{"formula": "CsCoIO6", "sg": "P312, No. 149", "xc": "r²SCAN", "quadrupole coupling size (Co) [MHz]": 139, "highest NQR line (Co) [MHz]": 29.5, "field gradient Vzz (I) [×10²¹ V/m²]": 5.20, "field gradient's asymmetry (I)": 0.39, "quadrupole coupling size (I) [MHz]": 86.6, "highest NQR line (I) [MHz]": 25.2}